First-principles data

Cs3NaHg2F9 (space group P-3m1) / r²SCAN / magnetic moment per formula unit: 1.00 μB
KV5Te8 (space group C2/m) / r2SCAN+rVV10 / magnetic moment per formula unit: 10.01 μB
Ba2AuO2I (space group C2/m, #12) / r2SCAN+rVV10 / magnetic moment per formula unit: 0.00 μB
FrGeCl3 (space group Cmc21, #36) / r2SCAN+rVV10 / magnetic moment per formula unit: 0.00 μB
NpTc3C (space group Pm-3m, #221) / r²SCAN / magnetic moment per formula unit: 1.15 μB
LuAP (space group Pnma, #62) / r²SCAN / magnetic moment per formula unit: 0.00 μB
VMnIrNi (space group Pmmm) / r2SCAN-L (remark: doubtful) / magnetic moment per formula unit: 2.14 μB
WOs (space group Pmma, #51) / r²SCAN / magnetic moment per formula unit: 0.00 μB
CrMoAu10 (space group C2/m) / GGA-PBEsol (remark: doubtful; another spin order may be lower) / magnetic moment per formula unit: 3.05 μB
MnSnS4 (space group P2/m) / rev-vdW-DF2+SOC (remark: other calculations of this phase find no net moment) / magnetic moment per formula unit: 2.95 μB
DyGa3 (space group Pm-3m) / r²SCAN (remark: 4f moments left out) / magnetic moment per formula unit: 0.00 μB
CsBiSc2O6 (space group R-3, #148) / r²SCAN / magnetic moment per formula unit: 0.00 μB
Ag2Zn2Fe(PO4)3 (space group C2/c, #15) / r2SCAN+U / magnetic moment per formula unit: 0.00 μB
HSQ (space group P321, #150) / r2SCAN+rVV10 / magnetic moment per formula unit: 0.00 μB
V2WTiO8 (space group Pm) / r2SCAN+rVV10 (remark: another spin order may be lower) / magnetic moment per formula unit: 3.38 μB
Co2UN2 (space group P-3m1, #164) / r²SCAN (remark: the magnetic order is undecided) / magnetic moment per formula unit: 2.0 μB
Ba3Sc2Cr2As2O5 (space group I4/mmm, #139) / r²SCAN / magnetic moment per formula unit: 0.00 μB
CuCoTe2 (space group P-3m1) / r2SCAN+rVV10 / magnetic moment per formula unit: 0.00 μB
Sc2GaAs (space group Cmcm, #63) / r²SCAN / magnetic moment per formula unit: 0.00 μB
Y2BeO4 (space group Pnma, #62) / r²SCAN / magnetic moment per formula unit: 0.00 μB
Na3Ce2PaS6 (space group C2/m) / r²SCAN / magnetic moment per formula unit: 4.00 μB
MnMgCl2Br2 (space group C2/m, #12) / LDA (remark: another spin order may be lower) / magnetic moment per formula unit: 5.00 μB
CsK2 (space group P63/mmc, #194) / GGA-PBE / magnetic moment per formula unit: 0.00 μB
U5B2C5 (space group Cmmm, #65) / r²SCAN (remark: the magnetic order is undecided) / magnetic moment per formula unit: 0.00 μB
LiAlSi (space group F-43m) / r2SCAN+rVV10 / magnetic moment per formula unit: 0.00 μB
CaCuH3 (space group Pm-3m) / r²SCAN / magnetic moment per formula unit: 0.00 μB
high-temperature hexagonal cesium trichlorocuprate(II) / MS2 / magnetic moment per formula unit: 1.0 μB
Cu2ZrBr6 (space group P-3, #147) / optB86b-vdW / magnetic moment per formula unit: 0.00 μB
Sr2MgIrO6 (space group I4/m) / HSE / magnetic moment per formula unit: 0.00 μB
CaGd2Te4 (space group P2/m, #10) / r²SCAN / magnetic moment per formula unit: 0.00 μB
CrRh2S4 (space group Fd-3m, #227) / MS2 / magnetic moment per formula unit: 0.00 μB
Rb2UI2Br4 (space group C2/m, #12) / r2SCAN+U / magnetic moment per formula unit: 2.00 μB